Simulation summary

- barium actinium sulfide (Ba5AcS6) (C2/m): r²SCAN+rVV10 electric field gradient Vzz at Ac -0.87 ×10²¹ V/m², asymmetry parameter η of the Ac EFG tensor 0.79
- L10 AuAg (P4/mmm): PBEsol with spin–orbit coupling Tc (μ* = 0.10) 0.00 K, Tc (μ* = 0.16) 0.00 K
- AuCuZn2 (Pmmn): DFT (PBEsol) (remark: without LO-TO splitting) highest phonon wavenumber at q = 0 (without LO–TO splitting) 205 1/cm
- strontium copper oxide (SrCu3O4) (Cmmm), at T = 300 K: r2SCAN meta-GGA median MFP of heat-carrying phonons 15 nm, median heat-carrier speed 3.1 km s⁻¹, median relaxation time τ of the heat carriers 5.0 ps
- Sc4ZrZn intermetallic (P4/mmm): r2SCAN meta-GGA real part of the relative permittivity at 633 nm -3.8, absorptive part ε2 of the complex permittivity for 633 nm light 13
- Fe3Pt5 (Cmmm): r2SCAN meta-GGA shear modulus G 94.6 GPa, Young's modulus 250 GPa, Poisson ratio 0.32, mass density 16.6 g/cm^3, incompressibility K 230 GPa, universal anisotropic index 0.41
- platinum zinc nitride (Pt6Zn2N) (Fm-3m): r2SCAN meta-GGA mass density 16.84 g/cm^3, nearest-neighbor distance averaged over all atoms 2.234 Å, lattice parameter along the a axis 8.035 Å, first-shell ⟨d⟩ at the Pt site 2.061 Å
- ZnSiN2 (P3m1): DFT (PBEsol) (remark: doubtful) relative permittivity εr (electronic contribution, averaged over directions) 5.908, long-wavelength refractive index n∞ averaged over polarisation directions 2.431 [measured: ZnSiN2 (Pna21): refractive index 2.179 (film, at 676.4 nm, in the basal plane, TE min guided mode, assumed to be n_x)]
- NiRhCuIn intermetallic (F-43m): r2SCAN meta-GGA unscreened Drude plasma frequency ħω_p 4.88 eV, lowest plasmon excitation energy 13.26 eV, negative of the ratio of the real to the imaginary part of the permittivity at 633 nm 0.20, total solar absorptance of an opaque surface 41 %, daylight transmittance of a 10 nm film 27 %, average interband ε₂ between 800 and 2500 nm 31
- LaTlSn2 intermetallic (P4/mmm): r²SCAN+rVV10 mass density 8.74 g/cm^3, decomposition energy ΔEd (compound minus competing phases) -6 meV/atom, cohesive energy 3.97 eV atom⁻¹, DOS at EF 0.37 per eV per atom
- hexagonal manganese telluride: r²SCAN+rVV10 shifted to the HSE06 gap ordinary index no at 589 nm (E ⊥ c) 4.17, c-axis refractive index at 589 nm 4.12 [measured: refractive index 3.24 (in the basal plane, measured between 8 and 14 um, light propagating along c), refractive index 3.26 (at 589 nm)]
- LaAu2S4O16 (C2/m): r2SCAN meta-GGA shear modulus G 24.0 GPa, Young's modulus 59.1 GPa, Poisson ratio 0.23, mass density 4.46 g/cm^3, incompressibility K 27.5 GPa, universal anisotropic index 1.7